First-principles data

r2SCAN gives B$_2$Cr$_2$Si (Cmmm, orthorhombic) (spin-orbit: if heavy) a lowest principal resistivity ρ$_{min}$ at room temperature (phonon scattering only) of 9.22 uOhm cm, an electrical resistivity anisotropy ratio (max/min) of 3.05, a Ziman resistivity ρ$_e$-ph at T = 77 K (r²SCAN plus SOC correction, if any) of 0.71 uOhm cm, a d ln ρ$_e$-ph/dT at room temperature (r2SCAN, SOC-corrected where applicable) of 0.481 % per K, an electron Drude lifetime τ$_D$ at room temperature from r2SCAN, with spin–orbit correction if any of 32.4 fs and a r²SCAN intraband plasma frequency with spin-orbit coupling correction, if any of 3.10 eV.